## La6CuZn (space group P4/mmm)
DFT (r2SCAN) results
formation enthalpy: -0.1 eV/atom

## HfCo2Si2 (space group I4/mmm)
DFT (r2SCAN) results
integrated solar absorptance A_sol of an optically flat surface: 45 %
−ε′/ε″ (633 nm): 0.00
reflectance R at λ = 633 nm: 49 %
absolute reflectance anisotropy between polarizations at 633 nm: 19 points
second-highest principal plasma energy divided by the highest: 0.66

## beta-cristobalite-type GeO2 (space group I-42d)
DFT (PBE) results
computed band-gap energy: 3.6 eV
measured: GeO2 (rutile, P42/mnm): band gap = 4.6 eV

## LiPN2 (space group I-42d)
hybrid DFT (HSE06) results
computed direct band gap: 6.01 eV